Simulation summary

crystal & space group & functional & result \\
\hline
AlInN2 & Pmc21 & PET-OMAD-S (machine-learned potential) & unit cell volume (8 atoms) 102.2 Å³ \\
Ga3AlN4 & P3m1 & r2SCAN+rVV10 & unit cell volume (8 atoms) 88.57 Å³ \\
RuGaF6 (ruthenium gallium fluoride) & R-3 & r2SCAN+D3(BJ) & volume of the unit cell (hexagonal axes, 24 atoms) 280.8 Å³ \\
rock-salt tantalum mononitride & - & PBE0 & volume of the conventional unit cell 84.08 Å³; number of formula units Z 4; volume per atom 10.51 Å³ \\
HgInF5 (mercury indium fluoride) & Cmcm & DFT (PBEsol) & unit cell volume 408.5 Å³; number of formula units Z 4 \\
MgSn2O3 & P3m1 & DFT (PBEsol) & cell volume V (12 atoms) 206.9 Å³ \\
CsRbAuBi intermetallic & Ama2 & PET-OMAD-S (machine-learned potential) & unit cell volume 640.0 Å³; number of atoms in the cell 16 \\
Li2AgSb (lithium silver antimonide) & F-43m & r2SCAN meta-GGA & unit cell volume 287.7 Å³; number of formula units Z 4 \\
palladium & Cmcm & MACE-MPA-0 (machine-learned potential) & volume of the conventional unit cell 62.45 Å³; number of atoms in the cell 4 \\
ScZr2Fe4Ge4 & Immm & r2SCAN meta-GGA & volume of the conventional unit cell 346.7 Å³; number of formula units Z 2; volume per atom 15.76 Å³ \\
CsICl2 & P63/mmc & DFT (PBEsol) & cell volume (8 atoms) 411.7 Å³ \\
Bi2Si2O7 & C2/m & DFT (PBEsol) & volume of the unit cell 306.2 Å³; number of formula units Z 2; volume per atom 13.92 Å³ \\